DFT results

Crystal	Symmetry	Functional	Result
Ag2SnGeSe4	Pmn2_1	r²SCAN+rVV10	convex hull distance ΔE_hull 37 meV per atom; cohesive energy 3.34 eV atom⁻¹; mass per unit volume 5.75 g/cm³; formation enthalpy with spin-orbit coupling -0.254 eV atom⁻¹
BaGa2Se4	Cccm	r²SCAN+D4	average volume per atom 29 Å3/atom